Within r2SCAN meta-GGA, the Th-Cd compound ThCd$_{2}$ in P6/mmm is found to have a nearest neighbours (Cd–Cd) of 2.93 Å and a nearest neighbours (Th–Cd) of 3.39 Å. Li$_{2}$FeV(P$_{2}$O$_{7}$)$_{2}$ in P1 was studied in r²SCAN+U, where its nearest neighbours (P–O) equals 1.51 Å, its nearest neighbours (Li–O) equals 1.94 Å, its nearest neighbours (Fe–O) equals 1.95 Å and its nearest neighbours (V–O) equals 1.96 Å. Sr$_{6}$Sb$_{2}$AsSe in P2$_{1}$/c was studied in r²SCAN+rVV10, where its nearest neighbours (Sr–As) equals 2.99 Å, its nearest neighbours (Sr–Se) equals 3.04 Å and its nearest neighbours (Sr–Sb) equals 3.32 Å. Within r2SCAN meta-GGA, the Co-Zn compound CoZn$_{6}$ in Cmmm is found to have a nearest neighbours (Co–Zn) of 2.52 Å and a nearest neighbours (Zn–Zn) of 2.53 Å.